crystal & symmetry & theory & ε′(633 nm) & Im(ε) at 633 nm \\
\hline
γ-brass Rh2Zn11 & - & r²SCAN & 0.76 & 28 \\
Y3Au2Cd3 & P-62m, hexagonal & r²SCAN & -8.1 & 13 \\